Computed values

UPuNiPt (F-43m) / r2SCAN meta-GGA / net magnetic moment 0.00 μB per formula unit
orthorhombic Sc2VO5 (Pna2_1) / r²SCAN+U / net magnetic moment 1.00 μB per formula unit
monoclinic Li4IrO4 (P2/c) / r2SCAN meta-GGA (remark: the magnetic order is undecided) / net magnetic moment 1.00 μB per formula unit
monoclinic Ga2GeS4 (P2) / r²SCAN+rVV10 / net magnetic moment 0.00 μB per formula unit